DFT results

Calculations on orthorhombic AgPtSrGe2 (#22) with GGA-PBEsol yield a unit-cell volume (20 atoms) of 402.2 Å³.
Calculations on Ni6TaSb (Cmmm) with PET-OMat-S (machine-learned potential) yield a cell volume of 201.2 Å³, a number of atoms in the cell of 16 and a volume per atom of 12.57 Å³.
With r²SCAN+SOC, we obtain for monoclinic Al5P2AsBi2 (#5) a conventional cell volume (Z = 2) of 499.6 Å³.
Calculations on tetragonal Ga2In2BN5 (#119) with MACE-MPA-0 (machine-learned potential) yield a volume of the unit cell (Z = 2) of 235.4 Å³.
With HSEsol, we obtain for tetragonal NiMoNb3Ti (#139) a volume of the unit cell of 374.9 Å³ and a number of atoms in the cell of 24.
Calculations on tetragonal ordered Si0.5Ge0.5 (#119) with GGA-PBE yield a cell volume (4 atoms) of 69.00 Å³.
Calculations on Ca3BiO6 (R-3) with r²SCAN yield a cell volume (hexagonal axes) of 909.6 Å³ and a number of atoms in the cell of 60.
With GGA-PBEsol, we obtain for rhombohedral SrNa2GeS4 (#161) a volume of the unit cell (hexagonal axes, 144 atoms) of 3298 Å³.
Calculations on TlPbSeI (R3m) with r²SCAN+rVV10 yield a unit cell volume (hexagonal axes) of 416.8 Å³, a number of formula units Z of 3 and a volume per atom of 34.73 Å³.
With GGA-PBEsol, we obtain for cubic AlAuZr (#216) a conventional cell volume of 244.3 Å³ and a number of atoms in the cell of 12.
With r²SCAN, we obtain for tetragonal CuCo2Mo (#139) a conventional cell volume of 93.17 Å³, a number of formula units Z of 2 and a volume per atom of 11.65 Å³.
With HSE, we obtain for orthorhombic Al3Ir (#63) a unit cell volume (Z = 4) of 239.2 Å³.
With MEAM (force field), we obtain for D022 Pd3V (#139) (remark: not the ground state) a volume of the conventional unit cell of 116.1 Å³, a number of atoms in the cell of 8 and a volume per atom of 14.51 Å³.
Calculations on cubic NiSc (#221) with r²SCAN yield a conventional cell volume of 31.13 Å³, a number of formula units Z of 1 and a volume per atom of 15.56 Å³.
Calculations on rhombohedral BiGa13As12 (#146) with r²SCAN yield a conventional cell volume (hexagonal axes, 78 atoms) of 1821 Å³ and a volume per atom of 23.35 Å³.
Calculations on cubic SnAuLa (#216) with r²SCAN yield a unit cell volume of 338.3 Å³, a number of atoms in the cell of 12 and a volume per atom of 28.19 Å³.
With HSE, we obtain for cubic LaOH (#216) a unit cell volume (Z = 4) of 181.0 Å³ and a volume per atom of 15.08 Å³.
With PBE+D3(BJ), we obtain for trigonal TaScS2Te2 (#156) a volume of the conventional unit cell of 140.8 Å³ and a number of formula units Z of 1.
Calculations on tetragonal Mo2HfN (#129) with r²SCAN yield a unit cell volume (Z = 2) of 110.1 Å³.
Calculations on monoclinic GaBiSrO5 (#15) with r²SCAN yield a unit cell volume (Z = 4) of 462.4 Å³ and a volume per atom of 14.45 Å³.
Calculations on trigonal ZnLiRbF6 (#149) with BEEF-vdW yield a unit-cell volume (Z = 1) of 151.1 Å³.
With PET-OMat-S (machine-learned potential), we obtain for rhombohedral ScRbS2 (#166) a unit cell volume (hexagonal axes, 12 atoms) of 296.3 Å³ and a volume per atom of 24.69 Å³.
With r²SCAN+D3(BJ), we obtain for rhombohedral InScSe3 (#160) a conventional cell volume (hexagonal axes, 15 atoms) of 396.7 Å³.
With r²SCAN, we obtain for W2Os5BeB2 (P4/mbm) a cell volume V of 241.0 Å³ and a number of atoms in the cell of 20.
With r²SCAN+rVV10, we obtain for Cs2ZnTe2 (Pccm) a cell volume of 1255 Å³, a number of formula units Z of 6 and a volume per atom of 41.82 Å³.
Calculations on cubic Ni6Sc12Ge (#204) with r²SCAN yield a conventional cell volume (Z = 2) of 715.2 Å³.
With r²SCAN, we obtain for EuIr2Si2 (I4/mmm) a volume of the conventional unit cell (Z = 2) of 170.9 Å³.
Calculations on trigonal ZnLuLiP2 (#156) with r²SCAN yield a unit cell volume of 88.65 Å³, a number of formula units Z of 1 and a volume per atom of 17.73 Å³.
Calculations on Co5Al4Ge (P4/mmm) with r²SCAN yield a volume of the conventional unit cell of 115.0 Å³, a number of atoms in the cell of 10 and a volume per atom of 11.50 Å³.
Calculations on cubic PtSi2 (#225) with rMS-RPBEl yield a unit cell volume of 192.1 Å³ and a number of atoms in the cell of 12.
Calculations on trigonal Se (P3221) with LDA (remark: doubtful: it relaxed to a cell whose proportions differ from the given one's by over 8%) yield a volume of the conventional unit cell of 68.75 Å³, a number of atoms in the cell of 3 and a volume per atom of 22.92 Å³.
Calculations on MAX-phase InZr2N with SevenNet-0 (machine-learned potential) yield a cell volume V (8 atoms) of 142.0 Å³ and a volume per atom of 17.75 Å³.